First-principles data

Calculations on Sm2O3 (P-3m1) with r²SCAN yield a unit cell volume (5 atoms) of 73.40 Å³ and a volume per atom of 14.68 Å³.
With WC, we obtain for Li2SiSe2S (Cmc21) a volume of the unit cell of 521.0 Å³ and a number of atoms in the cell of 24.
Calculations on Sc8Zr2ZnHg (I4/mmm) with r²SCAN+SOC yield a unit cell volume of 552.3 Å³ and a number of atoms in the cell of 24.
Calculations on MgB2C2 (Pnnm) with r²SCAN yield a cell volume of 92.00 Å³ and a number of atoms in the cell of 10.
With PBE+D3(BJ), we obtain for Bi3Sb3Se4Te5 (Cm) a unit-cell volume (Z = 2) of 910.3 Å³.
With r²SCAN+rVV10, we obtain for C13H13FO4S (P-1) a volume of the unit cell (64 atoms) of 619.5 Å³ and a volume per atom of 9.680 Å³.
Calculations on LiNO3 (R32) with HSE yield a conventional cell volume (hexagonal axes, 15 atoms) of 153.8 Å³.
With r²SCAN+rVV10, we obtain for Cs3As (P63cm) a cell volume of 1091 Å³ and a number of atoms in the cell of 24.
Calculations on C12H16Cl2CuN4O2 (P-1) with r²SCAN+D3(BJ) yield a volume of the unit cell of 359.4 Å³, a number of atoms in the cell of 37 and a volume per atom of 9.713 Å³.
Calculations on Sc2GeSnO7 (Cm) with r²SCAN yield a unit-cell volume of 295.5 Å³, a number of atoms in the cell of 22 and a volume per atom of 13.43 Å³.
With GGA-PBEsol, we obtain for Te2SeSO8 (Cm) a unit-cell volume of 360.9 Å³ and a number of atoms in the cell of 24.
With r²SCAN, we obtain for Sc3TaN4 (P2/c) a cell volume of 176.3 Å³ and a number of formula units Z of 2.
Calculations on KCaMn2O5 (P4/mmm) with r²SCAN yield a cell volume V (9 atoms) of 106.3 Å³ and a volume per atom of 11.81 Å³.
With GGA-PBEsol, we obtain for NaPb (R-3m) a unit-cell volume (hexagonal axes, Z = 3) of 170.3 Å³ and a volume per atom of 28.38 Å³.
Calculations on HfPt9Sn2 (P4/mmm) with r²SCAN yield a unit cell volume (Z = 1) of 194.9 Å³.
Calculations on Sr2BeSb2 (P42/mcm) with r²SCANh yield a volume of the conventional unit cell of 300.9 Å³ and a number of atoms in the cell of 10.
With PET-MAD-S 1.6+D3(BJ) (machine-learned potential), we obtain for AlGaNP (P1) a unit-cell volume of 179.6 Å³ and a number of atoms in the cell of 12.
With SevenNet-l3i5 (machine-learned potential), we obtain for AlGa2BSb3As (Pm) a volume of the conventional unit cell (8 atoms) of 200.5 Å³.
Calculations on Ti2TaWC4 (P2/m) with optB88-vdW yield a unit-cell volume (Z = 1) of 84.17 Å³.
Calculations on YMn6Sn6 (P6/mmm) with MACE-MPA-0 (machine-learned potential) yield a volume of the unit cell (13 atoms) of 240.9 Å³ and a volume per atom of 18.53 Å³.
Calculations on CsLa2Te3 (R3m) with BEEF-vdW yield a unit cell volume (hexagonal axes, 18 atoms) of 743.2 Å³.
With PET-OMat-S (machine-learned potential), we obtain for Cu4MnTe3Se (Cm) a volume of the unit cell of 407.8 Å³ and a number of atoms in the cell of 18.
With GGA-PBE, we obtain for PdPtSbBi (P3m1) a unit cell volume of 89.57 Å³ and a number of formula units Z of 1.
Calculations on Hg2CdTeS2 (Cmc21) with r²SCAN+rVV10 yield a conventional cell volume (24 atoms) of 677.0 Å³.